Simulation summary

When langasite-type Ba3Ga2Ge4O14 (300 K) is calculated with DFT (r2SCAN), the a-axis lattice thermal conductivity of a single 100 nm grain is 2.3 W/m-K, the b-axis lattice thermal conductivity of a single 100 nm grain is 2.3 W/m-K and the lattice contribution to the thermal conductivity along c within one grain of size 100 nm is 3.2 W/m-K.